DFT results

| compound | symmetry | system | functional | result |
|---|---|---|---|---|
| SrMg2Y | P4/mmm | (1 1 0) face, 13.9 Å film | r²SCAN+SOC | electronic density of states near the Fermi level (within about 0.2 eV) 1.105 states/eV per atom |
| Nb3W2 | C2/m | - | BEEF-vdW | electronic density of states near the Fermi level (within about 0.2 eV) 0.832 states/eV per atom |
| Pd3Ni7 | C2/m | (1 0 0) face, 12.7 Å film | HSE03 | electronic density of states near the Fermi level (within about 0.2 eV) 0.300 states/eV per atom; degree of spin polarisation around EF -28.29 %; highest spin moment of any atom 1.210 μ_B |
| hcp Cd | - | - | optPBE-vdW | electronic density of states near the Fermi level (within about 0.2 eV) 0.348 states/eV per atom; direction-averaged Drude plasma frequency 8.100 eV; basal-plane Drude plasma energy ħω_p 8.127 eV; intraband plasma frequency ωp (E ∥ c) 8.046 eV; orientationally averaged ρλ figure of merit 10.48 10⁻¹⁶ Ω m²; basal-plane ρλ 10.06 10⁻¹⁶ Ω m² |